Computed values

Q: What does vdW-DF2 give for AlAsGaSb in Pmm2?
A: The lowest optical phonon frequency at Γ (imaginary shown as negative) is 65.90 1/cm.

Q: What does PET-OMAD-S (machine-learned potential) give for TiTaGe2 in R-3m?
A: The lowest optical phonon frequency at Γ (imaginary shown as negative) is 137.8 1/cm.

Q: What does LDA give for ScPt2 in Fd-3m?
A: The lowest optical phonon frequency at Γ (imaginary shown as negative) is -64.27 1/cm.

Task: estimate the PBE result for HfN$_{2}$Zr in P$\bar{6}$m2.
Answer: lowest optical phonon frequency at Γ (imaginary shown as negative) 146.2 1/cm

Q: What does PBEsol give for C$_{2}$SiTi in R3m (-1% (0001) biaxial strain)?
A: The lowest optical phonon frequency at Γ (imaginary shown as negative) is 157.7 1/cm, the average κ$_{L}$ at 300 K is 103.3 W/(m·K), the lattice thermal conductivity κ$_{⊥}$ (normal to c) at 300 K is 128.2 W/(m·K), the c-axis κ$_{lat}$ at 300 K is 53.71 W/(m·K) and the average lattice thermal conductivity of the isotopically pure crystal at 300 K is 114.1 W/(m·K).

Task: estimate the MACE-MPA-0 (machine-learned potential) result for RhO$_{2}$ (rhodium(IV) oxide) in P4$_{2}$/mnm.
Answer: lowest optical phonon frequency at Γ (imaginary shown as negative) 102.9 1/cm

As measured, unstrained AuIn2 (Fm-3m) has a resistivity of 6.3 μΩ cm (273 K).
Q: What does PBEsol give for blue gold (AuIn$_{2}$) (+1% (111) biaxial strain)?
A: The lowest optical phonon frequency at Γ (imaginary shown as negative) is 113.7 1/cm, the basal-plane resistivity due to electron-phonon scattering at 300 K is 8.004 μΩ cm, the 300 K lattice-scattering resistivity along c is 8.154 μΩ cm, the electron-phonon coupling strength λ is 0.407 and the average distance an electron travels between collisions at 300 K is 14.89 nm.

Task: estimate the PBEsol result for BeZn2S3 in P3m1 (+1% biaxial strain in the (10-10) plane).
Answer: lowest optical phonon frequency at Γ (imaginary shown as negative) 66.93 1/cm, average κ$_{L}$ at 300 K 20.80 W/(m·K), lattice thermal conductivity κ$_{⊥}$ (normal to c) at 300 K 21.73 W/(m·K), c-axis κ$_{lat}$ at 300 K 18.94 W/(m·K) and average lattice thermal conductivity of the isotopically pure crystal at 300 K 21.95 W/(m·K)